glassy SiMgOx (Si:Mg = 72:28) was studied in HSE06 (remark: a learned potential made the glass), where its calculated gap with tail states equals 5.561 eV.